Calculated properties

| formula | functional | formation energy [eV/atom] |
|---|---|---|
| full-Heusler Ru2TiGe | DFT-r2SCAN | -0.77 |